DFT results

AlN (aluminum nitride) (R3m, rhombohedral) by DFT-PBEsol → min. optical phonon freq. at Γ (imag. as negative) 136.2 cm-1, isotropic average of the lattice thermal conductivity tensor at 300 K 203.4 W/m-K, lattice thermal conductivity κ$_{⊥}$ (normal to c) at 300 K 225.9 W/m-K, lattice thermal conductivity κ$_{L}$ along c at 300 K 158.5 W/m-K, average lattice thermal conductivity of the isotopically pure crystal at 300 K 203.7 W/m-K [measured: AlN (P63mc): thermal conductivity 285 W/(m K) (300 K); AlN (hexagonal, P63mc): thermal conductivity 285 W/(m K); AlN (phase not stated): thermal conductivity 180 W/(m K) (ceramic, sintered with 8% Y2O3, yttrium aluminate second phase)]
OsNbAs (F$\bar{4}$3m, cubic) by GAM → min. optical phonon freq. at Γ (imag. as negative) 182.2 cm-1
AlTi$_{2}$Si (P4/mmm, tetragonal) by MACE-MPA-0 (machine-learned potential) → min. optical phonon freq. at Γ (imag. as negative) 204.4 cm-1
Pb$_{4}$MgSe$_{5}$ (C2/m, monoclinic) by SevenNet-l3i5 (machine-learned potential) → min. optical phonon freq. at Γ (imag. as negative) 34.38 cm-1